DFT results

Task: estimate the a learned potential (on structures that it relaxed and DFT didn't) result for geikielite (MgO3Ti) (ion: Cu, by: interstitial, directions: 1).
Answer: lowest barrier to long-range interstitial Cu migration from a machine-learned interatomic potential 1.85 eV